{"compound": "In3Ga4Sb3As4", "space_group": "R3m, rhombohedral", "method": "PBEsol", "volume of the conventional unit cell (hexagonal axes) [Å³]": 1160, "number of atoms in the cell": 42, "volume per atom [Å³]": 27.62}
{"compound": "Ga4As3Sb", "space_group": "I-42m", "method": "BEEF-vdW", "unit cell volume [Å³]": 410.7, "number of formula units Z": 2}
{"compound": "ditellurium iodide (Te2I)", "space_group": "Pnma, orthorhombic", "method": "r²SCAN+rVV10", "conventional cell volume (Z = 8) [Å³]": 889.7, "volume per atom [Å³]": 37.07}
{"compound": "LaNi2Ge2 (lanthanum nickel germanide)", "space_group": "I4/mmm, tetragonal", "method": "PET-OMat-S (machine-learned potential)", "cell volume V (10 atoms) [Å³]": 175.2, "volume per atom [Å³]": 17.52}
{"compound": "ordered AlP0.5As0.25Sb0.25", "space_group": "R3m, rhombohedral", "method": "PBEsol", "unit cell volume (hexagonal axes) [Å³]": 552.9, "number of atoms in the cell": 24}
{"compound": "ordered NbWS1.5Se2Te0.5", "space_group": "Cm, monoclinic", "method": "GFN1-xTB (tight binding)", "unit cell volume [Å³]": 424.1, "number of atoms in the cell": 24, "volume per atom [Å³]": 17.67}
{"compound": "Cu-Al compound Cu2Al3", "space_group": "I4/mmm, tetragonal", "method": "rev-vdW-DF2", "unit-cell volume [Å³]": 140.9, "number of formula units Z": 2}
{"compound": "Ti3MnC (titanium manganese carbide)", "space_group": "P4/nmm, tetragonal", "method": "r2SCAN", "unit cell volume (Z = 2) [Å³]": 138.9}
{"compound": "Sr2ScTaO6 (strontium scandium tantalum oxide)", "space_group": "P4/mmm, tetragonal", "method": "HSE06", "volume of the conventional unit cell (10 atoms) [Å³]": 132.6}
{"compound": "Fe4IrNiGe2 (iron iridium nickel germanide)", "space_group": "P-4m2, tetragonal", "method": "MACE-MPA-0 (machine-learned potential)", "remark": "doubtful: it relaxed to a cell whose proportions differ from the given one's by over 8%", "volume of the unit cell [Å³]": 100.9, "number of atoms in the cell": 8}
{"compound": "WNbSSe3", "space_group": "P3m1, trigonal", "method": "r²SCAN+D3(BJ)", "unit-cell volume [Å³]": 123.6, "number of atoms in the cell": 6}
{"compound": "AlTaW4", "space_group": "Cmmm", "method": "HSE06", "cell volume [Å³]": 193.1, "number of formula units Z": 2, "volume per atom [Å³]": 16.09}
{"compound": "Cs2Sb (cesium antimonide)", "space_group": "Pnma, orthorhombic", "method": "r²SCAN+D3", "unit-cell volume [Å³]": 1148, "number of formula units Z": 8, "volume per atom [Å³]": 47.84}
{"compound": "Rh-Zn-In compound Rh2ZnIn", "space_group": "P4/mmm, tetragonal", "method": "vdW-DF2", "unit cell volume [Å³]": 66.98, "number of formula units Z": 1}
{"compound": "RuTiTaO6 (ruthenium titanium tantalum oxide)", "space_group": "P4_2nm, tetragonal", "method": "PET-OMat-S (machine-learned potential)", "unit-cell volume (18 atoms) [Å³]": 202.2}
{"compound": "Cd5Sn3Se8 (cadmium tin selenide)", "space_group": "R-3m, rhombohedral", "method": "PET-OMat-S (machine-learned potential)", "cell volume V (hexagonal axes, Z = 3) [Å³]": 1215}